| Crystal | Space group | Functional | Result |
|---|---|---|---|
| NaLa₂WO₆ | No. 14 | r2SCAN+U | mean spins with what they induce (W) 1 μB |
| K₂VBr₅ | No. 5 | r2SCAN+U+rVV10 | net moment 0.00 μB/atom |
| Mg2ZrPt3 | P-3m1 | r²SCAN | states at Fermi level with spin-orbit coupling 0.46 per eV per atom; cohesive energy with spin-orbit coupling 5.01 eV/atom |
| Li2ThBr6 | P-31m | HSE06+D3(BJ) | lowest optical phonon at the zone centre (negative if imaginary) 41.17 cm⁻¹ |